First-principles data

We ran r²SCAN on K3P4F3 [P2/m] and found that its density is 2.71 g/cm³, its decomposition energy ΔEd (compound minus competing phases) is 80 meV atom⁻¹ and its atomisation energy per atom is 3.55 eV atom⁻¹.
We ran r²SCAN on KBaVO4 [P-3m1] and found that its density is 3.87 g/cm³, its decomposition energy ΔEd (compound minus competing phases) is 74 meV atom⁻¹ and its atomisation energy per atom is 5.51 eV atom⁻¹.
We ran r2SCAN+rVV10 on Ba2Au [P63mc, hexagonal] and found that its density is 5.35 g/cm³, its decomposition energy ΔEd (compound minus competing phases) is 18 meV atom⁻¹ and its atomisation energy per atom is 3.26 eV atom⁻¹.
When OsAsTe [P21/c, monoclinic] is calculated with r²SCAN, the density is 10.83 g/cm³, the decomposition energy ΔEd (compound minus competing phases) is 83 meV atom⁻¹ and the atomisation energy per atom is 4.55 eV atom⁻¹. In experiments on it, the density is 10.99 g/cm³ (arsenopyrite type, 298 K, X-ray density).
When K3AgCoO4 [C2] is calculated with r²SCAN, the density is 2.97 g/cm³ and the atomisation energy per atom is 3.54 eV atom⁻¹.
When Cs2OsWO8 [I-42m, tetragonal] is calculated with r²SCAN, the density is 5.05 g/cm³ and the atomisation energy per atom is 5.12 eV atom⁻¹.
When Li2ZnTeSe [R3m] is calculated with r²SCAN, the density is 4.13 g/cm³, the decomposition energy ΔEd (compound minus competing phases) is 23 meV atom⁻¹ and the atomisation energy per atom is 2.95 eV atom⁻¹.
When BaIn2SiSe6 [I422, tetragonal] is calculated with r2SCAN+rVV10, the density is 4.70 g/cm³, the decomposition energy ΔEd (compound minus competing phases) is 57 meV atom⁻¹ and the atomisation energy per atom is 3.83 eV atom⁻¹.
We ran GGA-PBE on Pd2ZrSn [Fm-3m, cubic] and found that its density is 9.61 g/cm³, its atomisation energy per atom is 4.92 eV atom⁻¹ and its DOS at the Fermi level is 0.44 per eV per atom.
We ran r2SCAN+U on FeCrF7 [Imma, orthorhombic] and found that its density is 3.23 g/cm³ and its decomposition energy ΔEd (compound minus competing phases) is 27 meV atom⁻¹.
When RbFeMo2O8 [P-3, trigonal] is calculated with r2SCAN+U, the density is 3.72 g/cm³.
We ran r2SCAN+rVV10 on Rb2CuInBr6 [Fm-3m, cubic] and found that its density is 4.61 g/cm³ and its atomisation energy per atom is 3.01 eV atom⁻¹.
When Hf2Ta2O9 [P2/c, monoclinic] is calculated with r²SCAN, the density is 10.77 g/cm³, the decomposition energy ΔEd (compound minus competing phases) is 20 meV atom⁻¹ and the atomisation energy per atom is 7.57 eV atom⁻¹.
We ran r²SCAN on dolomite-type BaSn(BO3)2 and found that its density is 4.80 g/cm³, its decomposition energy ΔEd (compound minus competing phases) is -22 meV atom⁻¹ and its atomisation energy per atom is 6.08 eV atom⁻¹.
We ran r²SCAN on CsMgTaO4 [Pna21, orthorhombic] and found that its density is 4.70 g/cm³, its decomposition energy ΔEd (compound minus competing phases) is 60 meV atom⁻¹ and its atomisation energy per atom is 5.93 eV atom⁻¹.
We ran r²SCAN on Sr3Au2O6 [Pmmm, orthorhombic] and found that its density is 7.19 g/cm³, its decomposition energy ΔEd (compound minus competing phases) is 30 meV atom⁻¹ and its atomisation energy per atom is 4.53 eV atom⁻¹.
We ran r²SCAN on KCu3Se2 [P-3m1] and found that its density is 4.22 g/cm³, its decomposition energy ΔEd (compound minus competing phases) is 36 meV atom⁻¹ and its atomisation energy per atom is 3.44 eV atom⁻¹.
We ran r²SCAN on LiIrTe4 [P21/c, monoclinic] and found that its density is 7.92 g/cm³, its atomisation energy per atom is 3.43 eV atom⁻¹ and its DOS at the Fermi level is 0.03 per eV per atom.
When Ca3Ge2P4 [P21/c, monoclinic] is calculated with r²SCAN, the density is 3.17 g/cm³, the decomposition energy ΔEd (compound minus competing phases) is -41 meV atom⁻¹ and the atomisation energy per atom is 4.00 eV atom⁻¹.
When DyMgNi4 [F-43m] is calculated with r²SCAN, the density is 8.45 g/cm³, the decomposition energy ΔEd (compound minus competing phases) is -40 meV atom⁻¹ and the DOS at the Fermi level is 0.57 per eV per atom.
We ran GGA-PBE on LaPd2H7 [P4/mmm, tetragonal] and found that its density is 5.94 g/cm³, its decomposition energy ΔEd (compound minus competing phases) is 122 meV atom⁻¹, its atomisation energy per atom is 2.92 eV atom⁻¹ and its DOS at the Fermi level is 0.20 per eV per atom.
We ran r2SCAN+D4 on Bi2PtSe2S3 [P-3m1, trigonal] and found that its density is 7.38 g/cm³ and its decomposition energy ΔEd (compound minus competing phases) is 53 meV atom⁻¹.
We ran r2SCAN+U on LiFeO2 [Pna21, orthorhombic] and found that its density is 3.56 g/cm³. Measurements on LiFeO2 (cubic, Fm-3m) find a density of 4.368 g/cm³ (single crystal).
When KSbCl4 [Ama2, orthorhombic] is calculated with r2SCAN+rVV10, the density is 2.97 g/cm³, the decomposition energy ΔEd (compound minus competing phases) is 14 meV atom⁻¹ and the atomisation energy per atom is 3.00 eV atom⁻¹.
When KRuO3 [Pm-3m, cubic] is calculated with r²SCAN, the density is 5.35 g/cm³, the decomposition energy ΔEd (compound minus competing phases) is 50 meV atom⁻¹ and the atomisation energy per atom is 4.50 eV atom⁻¹.
We ran r²SCAN on NaBaPb3 [I4mm] and found that its density is 7.36 g/cm³, its decomposition energy ΔEd (compound minus competing phases) is 124 meV atom⁻¹, its atomisation energy per atom is 2.69 eV atom⁻¹ and its DOS at the Fermi level is 0.39 per eV per atom.
We ran r²SCAN on ZnMnTe2 [P-4m2, tetragonal] and found that its density is 5.21 g/cm³ and its atomisation energy per atom is 2.88 eV atom⁻¹.
When Na2SrSiO4 [P213] is calculated with r²SCAN, the density is 3.31 g/cm³, the decomposition energy ΔEd (compound minus competing phases) is 81 meV atom⁻¹ and the atomisation energy per atom is 5.14 eV atom⁻¹.
We ran LDA on LaCo2As2 [I4/mmm] and found that its density is 8.29 g/cm³ and its DOS at the Fermi level is 0.61 per eV per atom.
When KTh2Se6 [I4/mmm, tetragonal] is calculated with r2SCAN+rVV10, the density is 6.69 g/cm³, the decomposition energy ΔEd (compound minus competing phases) is 161 meV atom⁻¹, the atomisation energy per atom is 4.85 eV atom⁻¹ and the DOS at the Fermi level is 0.27 per eV per atom.
When BaCu2Sb2 [P4/nmm, tetragonal] is calculated with r2SCAN+rVV10, the density is 7.26 g/cm³, the decomposition energy ΔEd (compound minus competing phases) is -15 meV atom⁻¹, the atomisation energy per atom is 3.77 eV atom⁻¹ and the DOS at the Fermi level is 0.31 per eV per atom.
We ran r2SCAN+U on Sr2NiF7 [C2/m] and found that its density is 3.97 g/cm³.